Pd9AlIn2 intermetallic in #71 (+0.8% biaxial strain in the (001) plane) was studied in DFT (PBEsol), where its lowest optical phonon frequency at Γ (imaginary shown as negative) equals 61.82 cm⁻¹.

CdMg3S2Te2 in #6 was studied in hybrid DFT (HSE06), where its lowest optical phonon frequency at Γ (imaginary shown as negative) equals 43.90 cm⁻¹.

Within PET-OMat-S (machine-learned potential), CsAcSeTe in #160 (-0.8% uniaxial strain along [0001]) is found to have a lowest optical phonon frequency at Γ (imaginary shown as negative) of 45.23 cm⁻¹.

Within DFT (r2SCAN), Mg3HgS2Se2 in #160 is found to have a lowest optical phonon frequency at Γ (imaginary shown as negative) of 27.65 cm⁻¹, an ε∞ (isotropic average) of 4.975 and a long-wavelength refractive index n∞ averaged over polarisation directions of 2.230.

Within PET-OMAD-S (machine-learned potential), A7 Sb (+1.5% biaxial strain in the (10-10) plane) is found to have a lowest optical phonon frequency at Γ (imaginary shown as negative) of 90.19 cm⁻¹.

4H-SnS2 in #186 (+5.4% shear strain between [0001] and [1-100]) was studied in DFT-LDA, where its lowest optical phonon frequency at Γ (imaginary shown as negative) equals 25.30 cm⁻¹.

Mg5SSeTe3 in #160 (+1.6% uniaxial strain along [0001]) was studied in DFT (r2SCAN), where its lowest optical phonon frequency at Γ (imaginary shown as negative) equals 29.88 cm⁻¹, its ε∞ (isotropic average) equals 4.669, its long-wavelength refractive index n∞ averaged over polarisation directions equals 2.161 and its optical anisotropy Δn (ne − no) equals -0.004.

Within hybrid DFT (HSE06), barium technetium hydride (Ba2TcH7) in #8 (+2.25% shear strain between [001] and [010]) is found to have a lowest optical phonon frequency at Γ (imaginary shown as negative) of 47.02 cm⁻¹.